{"compound": "Hf3S2Se2Te2", "space_group": "C2", "method": "r²SCAN+D3(BJ)", "unit cell volume [Å³]": 482.4, "number of atoms in the cell": 18}
{"compound": "lithium perrhenate (LiReO4)", "space_group": "P6_3mc", "method": "DFT-r2SCAN", "unit cell volume [Å³]": 300.2, "number of formula units Z": 2}
{"compound": "BaSrTi2O6", "space_group": "P4/mmm", "method": "MACE-MPA-0 (machine-learned potential)", "unit cell volume [Å³]": 126.9, "number of atoms in the cell": 10}
{"compound": "LaScP2", "space_group": "P4/mmm", "method": "HSE12s", "unit cell volume (4 atoms) [Å³]": 94.50}
{"compound": "Ti3Ru2CoAl3", "space_group": "P-62m", "method": "mBEEF", "unit cell volume [Å³]": 129.1, "number of atoms in the cell": 9, "volume per atom [Å³]": 14.34}
{"compound": "LaPdHgGa2", "space_group": "F222", "method": "DFT-PBEsol", "unit cell volume [Å³]": 407.7, "number of formula units Z": 4}
{"compound": "La2Y3Si4", "space_group": "P21/c", "method": "DFT-r2SCAN", "unit cell volume (Z = 2) [Å³]": 450.5}
{"compound": "Rb2MoO2S2", "space_group": "C2/c", "method": "r²SCAN+SOC", "unit cell volume [Å³]": 722.6, "number of atoms in the cell": 28}
{"compound": "lithium osmate (LiOsO3)", "space_group": "R-3c", "method": "MACE-MPA-0 (machine-learned potential)", "unit cell volume (hexagonal axes, Z = 6) [Å³]": 300.8, "volume per atom [Å³]": 10.03}
{"compound": "Mo3C2", "space_group": "C2/m", "method": "DFT-PBEsol", "unit cell volume [Å³]": 228.1, "number of atoms in the cell": 20}
{"compound": "Li5V12O30", "space_group": "P2/m", "method": "DFT-r2SCAN", "unit cell volume (47 atoms) [Å³]": 530.2, "volume per atom [Å³]": 11.28}
{"compound": "ordered Sn0.25Ge0.125Si0.625", "space_group": "Cm", "method": "GFN1-xTB (tight binding)", "unit cell volume [Å³]": 388.6, "number of atoms in the cell": 16}
{"compound": "BeCoF6", "space_group": "R-3", "method": "r²SCAN+U", "unit cell volume (hexagonal axes) [Å³]": 223.9, "number of formula units Z": 3}
{"compound": "NbWSi4", "space_group": "Cmmm", "method": "DFT-PBEsol", "unit cell volume (Z = 2) [Å³]": 166.6, "volume per atom [Å³]": 13.88}
{"compound": "Ba3ZnV2O9", "space_group": "P-3m1", "method": "PBE+U", "unit cell volume (Z = 1) [Å³]": 195.3}
{"compound": "TlRu(PO4)2", "space_group": "R-3", "method": "DFT-r2SCAN", "unit cell volume (hexagonal axes) [Å³]": 512.3, "number of atoms in the cell": 36, "volume per atom [Å³]": 14.23}
{"compound": "CaAl2Te4", "space_group": "P4/nbm", "method": "r²SCAN+rVV10", "unit cell volume (14 atoms) [Å³]": 438.1, "volume per atom [Å³]": 31.29}
{"compound": "Pd2Te4Se3", "space_group": "P3m1", "method": "r²SCAN+rVV10", "unit cell volume (Z = 1) [Å³]": 220.0}
{"compound": "La4AlIn3Se8", "space_group": "Cm", "method": "DFT-HSE06", "unit cell volume (32 atoms) [Å³]": 835.0}
{"compound": "Au3NbSe2STe", "space_group": "Cm", "method": "DFT (LDA)", "unit cell volume (Z = 2) [Å³]": 413.3}
{"compound": "ScCo3As2", "space_group": "C2/m", "method": "DFT-r2SCAN", "unit cell volume (Z = 6) [Å³]": 487.1, "volume per atom [Å³]": 13.53}
{"compound": "Ta5VN6", "space_group": "Cm", "method": "DFT-PBEsol", "unit cell volume [Å³]": 261.1, "number of atoms in the cell": 24}
{"compound": "Zr2Ni3Al5", "space_group": "Cmc2_1", "method": "DFT-r2SCAN", "unit cell volume (40 atoms) [Å³]": 604.0}
{"compound": "CsMgSb", "space_group": "P4/nmm", "method": "DFT-PBEsol", "unit cell volume [Å³]": 212.7, "number of formula units Z": 2}
{"compound": "Li5Pt", "space_group": "P-62m", "method": "DFT-PBEsol", "unit cell volume (6 atoms) [Å³]": 89.68}
{"compound": "copper manganese tin selenide (Cu2MnSnSe4)", "space_group": "Amm2", "method": "CHGNet 0.3.0 (machine-learned potential)", "unit cell volume [Å³]": 386.7, "number of formula units Z": 2, "volume per atom [Å³]": 24.17}
{"compound": "copper aluminum diselenide (CuAlSe2)", "space_group": "R3m", "method": "MACE-MPA-0 (machine-learned potential)", "unit cell volume (hexagonal axes, Z = 3) [Å³]": 268.6}
{"compound": "Ge3C", "space_group": "P-4m2", "method": "revPBE", "unit cell volume (4 atoms) [Å³]": 73.25}
{"compound": "Ba3Bi4O9", "space_group": "R32", "method": "vdW-DF-C09", "unit cell volume (hexagonal axes, Z = 3) [Å³]": 901.0}
{"compound": "Ga2AlAsTe3", "space_group": "Cm", "method": "r²SCAN+rVV10", "unit cell volume [Å³]": 397.6, "number of formula units Z": 2}
{"compound": "Eu2NiH6", "space_group": "I4/mmm", "method": "DFT-r2SCAN", "unit cell volume (18 atoms) [Å³]": 179.1}
{"compound": "W2Mo", "space_group": "Cmmm", "method": "r²SCAN+D3(BJ)", "unit cell volume [Å³]": 187.7, "number of atoms in the cell": 12, "volume per atom [Å³]": 15.65}